Calculated properties

With LDA, we obtain for Nb2Au [Fmmm] a density of states within about 0.4 eV of the Fermi energy of 0.677 states/eV per atom.

Calculations on Ru<sub>Co</sub> (9-fold site) in ZrCoZn [P31m, trigonal] (1/9 substitution) with PBEsol yield a density of states within about 0.4 eV of the Fermi energy of 0.838 states/eV per atom.

With r2SCAN, we obtain for Zr<sub>3</sub>AlN [Cmcm, orthorhombic] a density of states within about 0.4 eV of the Fermi energy of 0.550 states/eV per atom, a polycrystalline shear modulus in the Voigt-Reuss-Hill approximation of 97.64 GPa, an E<sub>VRH</sub> of 239.4 GPa, a ν (Hill average) of 0.226, a longitudinal sound velocity v<sub>l</sub> (polycrystalline) of 6.795 km s⁻¹ and a polycrystalline shear wave velocity of 4.043 km s⁻¹.

Calculations on Sr4Ni3PdIn4 [Pm] (-1% biaxial strain in the (010) plane) with PBEsol yield a density of states within about 0.4 eV of the Fermi energy of 0.628 states/eV per atom and an average in-plane normal stress (+ tensile, − compressive) of -0.789 GPa.

Calculations on Eu<sub>Sr</sub> in SrZn<sub>2</sub>Al<sub>6</sub> [P4/mmm, tetragonal] (1/4 substitution) with PBEsol yield a density of states within about 0.4 eV of the Fermi energy of 0.556 states/eV per atom, a DOS spin polarization near E<sub>F</sub> of 24.63 %, a total magnetic moment per cell of 6.992 μ_B and a maximum atom-resolved spin moment of 6.745 μ_B.

Calculations on PdGaTe<sub>4</sub> [P-1, triclinic] with PBEsol yield a density of states within about 0.4 eV of the Fermi energy of 0.479 states/eV per atom and a highest Gamma-point phonon wavenumber of the calculated cell of 179.7 cm^-1.

With LAK, we obtain for Pd<sub>5</sub>Ag<sub>4</sub> [I4/mmm, tetragonal] a density of states within about 0.4 eV of the Fermi energy of 0.526 states/eV per atom.

With LAK, we obtain for HfZrTiN<sub>3</sub> [P6<sub>3</sub>mc, hexagonal] a density of states within about 0.4 eV of the Fermi energy of 0.307 states/eV per atom.